According to r²SCAN+U, K2CoPdF6 [P4/m] has a cell volume of 143.8 Å³ and a number of atoms in the cell of 10. According to rMS-RPBEl, Ir7Cd [Fm-3m] has a unit cell volume of 463.7 Å³ and a number of formula units Z of 4. At the PBEsol+D3 level, silver copper indium telluride (AgCuIn2Te4) [I-4] shows a conventional cell volume of 481.1 Å³, a number of atoms in the cell of 16 and a volume per atom of 30.07 Å³. According to PET-OMat-S (machine-learned potential), hafnium tin sulfide (HfSnS4) [R-3m] has a volume of the unit cell (hexagonal axes, Z = 3) of 402.0 Å³.